Within r2SCAN, Sr5Mg4Ga4 (I4/m, no. 87) is found to have a M_tot of 0.40 μB per formula unit.
YFe2Sn2 (I4/mmm, no. 139) was studied in r²SCAN+SOC (remark: another spin order may be lower), where its net magnetic moment per f.u. equals 5.53 μB.
TbNiAl2 (Cmcm) was studied in PBEsol (remark: 4f moments left out), where its net moment equals 0.00 μB/formula unit.
Within HSE06, CuCdGaS3 (Cm, no. 8) is found to have a magnetic moment of 0.00 μB/formula unit.